Computed values

Crystal & Space group & Method & Computed minimum direct energy gap [eV] & Computed SOC-corrected band gap [eV] & Computed SOC-corrected minimum direct gap [eV] \\
\hline
RbK3Cd2Pb2 & Pm & DFT-HSE06 & 0.52 & 0.36 & 0.64 \\